DFT results

Mn3FeAs4 (space group P2/m); r²SCAN; E$_{f}$: -0.33 eV atom⁻¹
GaCrBr2F (space group P4/mmm); r2SCAN+U; E$_{f}$: -1.27 eV atom⁻¹
FeCo$_{3}$B$_{4}$ (space group Pm, monoclinic); r²SCAN; E$_{f}$: -0.26 eV atom⁻¹
Ca$_{3}$Pt$_{3}$In (space group Cmcm, orthorhombic); r²SCAN; E$_{f}$: -0.95 eV atom⁻¹
CaMgPO$_{3}$N (space group Pnma, orthorhombic); r²SCAN; E$_{f}$: -2.51 eV atom⁻¹
Hf2GeTiO8 (space group Cmmm); MACE-MPA-0 (machine-learned potential); E$_{f}$: -3.04 eV atom⁻¹
TlAgOsCl6 (space group C2); r2SCAN+rVV10; E$_{f}$: -0.77 eV atom⁻¹
Sr$_{5}$Ga$_{5}$Si (space group P$\bar{6}$m2, hexagonal); r²SCAN; E$_{f}$: -0.47 eV atom⁻¹
Ni$_{6}$ZnAl (space group Fm$\bar{3}$m, cubic); r²SCAN; E$_{f}$: -0.26 eV atom⁻¹
ScHfN (space group P$\bar{6}$m2, hexagonal); r²SCAN; E$_{f}$: -1.36 eV atom⁻¹
HfNb$_{2}$N (space group Cmc2$_{1}$, orthorhombic); PBEsol; E$_{f}$: -0.83 eV atom⁻¹
PdSb$_{2}$O$_{6}$ (space group P$\bar{3}$1m, trigonal); r²SCAN; E$_{f}$: -1.22 eV atom⁻¹
Ti$_{6}$Nb$_{2}$MoNi$_{3}$ (space group Cmmm, orthorhombic); BLYP (remark: doubtful: it includes the strain energy of another functional's geometry); E$_{f}$: -0.21 eV atom⁻¹
KNa$_{2}$BN$_{2}$ (space group I4/mmm, tetragonal); PBEsol; E$_{f}$: -0.54 eV atom⁻¹
Cs$_{2}$AgAuTe$_{2}$ (space group P$\bar{6}$m2, hexagonal); PBEsol; E$_{f}$: -0.64 eV atom⁻¹
Ta$_{5}$CN$_{4}$ (space group P$\bar{6}$m2, hexagonal); SevenNet-0 (machine-learned potential); E$_{f}$: -0.85 eV atom⁻¹
CdZn4S2Te3 (space group R3m); r²SCAN; E$_{f}$: -0.66 eV atom⁻¹
BaCr2O4 (space group Pmmn); r2SCAN+U; E$_{f}$: -2.61 eV atom⁻¹
Sr$_{3}$Pt$_{4}$As$_{4}$ (space group Pmmm, orthorhombic); r²SCAN; E$_{f}$: -1.01 eV atom⁻¹
Zr$_{2}$RhAu (space group P4/mmm, tetragonal); PET-MAD-S 1.6 (machine-learned potential) (remark: doubtful: it relaxed to a cell whose proportions differ from the given one's by over 8%); E$_{f}$: -0.62 eV atom⁻¹
ordered LaPt$_{4}$CuAl$_{1.5}$Ga$_{0.5}$ (space group Pm, monoclinic); r²SCAN; E$_{f}$: -0.93 eV atom⁻¹
NH4RbSO4 (space group Pnma, #62); r²SCAN; E$_{f}$: -1.25 eV atom⁻¹
Na$_{3}$ScF$_{6}$ (space group Ia$\bar{3}$, cubic); HSE06; E$_{f}$: -3.41 eV atom⁻¹
La$_{3}$NiPt$_{8}$ (space group Cm, monoclinic); r²SCAN; E$_{f}$: -0.92 eV atom⁻¹